DFT results

r²SCAN+rVV10 predicts that Cs2Rb5K2Br9 (Amm2) has a volume of the unit cell of 1609 Å³ and a number of atoms in the cell of 36. PBE predicts that LiMnAs (P4/nmm) has a unit-cell volume (Z = 2) of 102.9 Å³ and a volume per atom of 17.15 Å³. r²SCAN+U gives KMgCrF6 (R3m) a cell volume V (hexagonal axes) of 718.2 Å³ and a number of atoms in the cell of 54. PBEsol gives CaHfPt10 (P6/mmm) a unit cell volume (Z = 1) of 208.9 Å³ and a volume per atom of 17.41 Å³. PBEsol gives Mg2Zn3Al (R-3m) a unit cell volume (hexagonal axes, 18 atoms) of 298.4 Å³. PET-OMAD-S+D3(BJ) (machine-learned potential) predicts that Cs2MgC2O6 (R-3m) (remark: doubtful: it relaxed to a cell whose proportions differ from the given one's by over 8%) has a cell volume (hexagonal axes) of 470.7 Å³ and a number of formula units Z of 3. PBE+U predicts that Li3TiFe4O8 (P-1) has a conventional cell volume (16 atoms) of 155.2 Å³ and a volume per atom of 9.700 Å³. WC predicts that ordered Mg0.5Cd0.5Se (P3m1) has a unit cell volume (12 atoms) of 331.0 Å³ and a volume per atom of 27.59 Å³. r2SCAN gives BaGa5 (P6/mmm) a conventional cell volume of 134.6 Å³ and a number of atoms in the cell of 6. r2SCAN predicts that Ni2IrPd (R-3m) has a cell volume (hexagonal axes, Z = 3) of 154.4 Å³ and a volume per atom of 12.87 Å³. optB88-vdW gives YInSSe (R3m) a unit cell volume (hexagonal axes) of 333.7 Å³ and a number of atoms in the cell of 12. PET-OMat-S (machine-learned potential) gives Nb4Pd3PtSi8 (I-42m) a unit cell volume (32 atoms) of 493.5 Å³. PBEsol predicts that Al2In4SbPAs4 (Cm) has a conventional cell volume of 642.0 Å³ and a number of formula units Z of 2. r2SCAN gives KAg2SbS4 (I-42m) a volume of the conventional unit cell of 406.2 Å³ and a number of formula units Z of 2. SevenNet-l3i5 (machine-learned potential) predicts that HfZr3S8 (I-42m) has a cell volume of 508.4 Å³ and a number of formula units Z of 2. PBEsol gives CrTaC2 (P4/mmm) a conventional cell volume of 39.96 Å³, a number of atoms in the cell of 4 and a volume per atom of 9.990 Å³. r²SCAN+D3(BJ) predicts that ZrSe2 (P63/mmc) has a volume of the unit cell of 153.6 Å³ and a number of atoms in the cell of 6. r²SCAN-L predicts that SiSe2 (C2221) has a cell volume V (Z = 8) of 687.4 Å³. r2SCAN gives PbBeB2O5 (P21/c) a cell volume V (36 atoms) of 368.6 Å³. PBE predicts that Co2Pt (Cmcm) has a unit cell volume (12 atoms) of 151.9 Å³ and a volume per atom of 12.66 Å³. r²SCAN+U gives RbFeOsO6 (P312) a unit cell volume (Z = 1) of 145.7 Å³. r2SCAN predicts that Y4GaN5 (Immm) has a conventional cell volume (Z = 2) of 274.9 Å³. EAM (force field) predicts that hcp Ru (P63/mmc) has a unit cell volume of 27.16 Å³ and a number of atoms in the cell of 2. PET-OMat-S (machine-learned potential) gives CsRbMnCl4Br2 (I-4m2) a conventional cell volume (Z = 2) of 582.5 Å³. r²SCAN+rVV10 predicts that Pt3P4 (P1) has a unit cell volume of 1214 Å³ and a number of formula units Z of 11. r2SCAN predicts that Zn6S2Te3Se (P1) has a conventional cell volume (Z = 1) of 291.7 Å³. r²SCAN+rVV10 predicts that CsTlPdSe2 (Imm2) has a unit cell volume of 295.9 Å³ and a number of atoms in the cell of 10. SevenNet-0 (machine-learned potential) gives Ba3YZn4 (P4/mmm) a unit cell volume (Z = 1) of 248.2 Å³ and a volume per atom of 31.02 Å³. MACE-MPA-0 (machine-learned potential) gives Hf6CNO (P312) a unit cell volume of 140.5 Å³ and a number of atoms in the cell of 9. PBEsol predicts that Sc2InGaB2N6 (C2) has a conventional cell volume of 537.5 Å³, a number of atoms in the cell of 48 and a volume per atom of 11.20 Å³. r2SCAN predicts that ScTaRh2Sb2 (Pmn21) has a volume of the conventional unit cell of 240.1 Å³, a number of atoms in the cell of 12 and a volume per atom of 20.01 Å³. PBEsol gives AgGaS2 (P3m1) a cell volume of 73.41 Å³ and a number of formula units Z of 1.